Crystal, Space group, System, Method, Calculated band gap [eV], expt.
AlB2PAs2, Imm2, at 15 GPa, r2SCAN50, 3.14, -
InSe5Y6, No. 12, -, r2SCAN+rVV10, 0.00, -
RbSb, No. 19, based on the r²SCAN-rVV10 crystal structure, DFT-HSE06, 1.13, band gap 0.88 eV
MoGe, P4/nmm, -, revTPSS, 0.00, -
CrKLiO4, No. 82, -, DFT-PBEsol, 3.06, -
KLaO6Ti2, No. 15, -, DFT-HSE06, 5.80, -
(010)-oriented As2Pt2Sr surface, No. 14, slab thickness = 4.5 Å, DFT (LDA), 0.00, "bulk As2Pt2Sr (CaBe2Ge2 type, P4/nmm): band gap 0 eV (a metal, no gap)"
ordered Zn0.75Cd0.25S0.25Se0.5Te0.25, No. 1, uniaxial [001] strain of -0.8%, DFT-HSE06, 2.02, -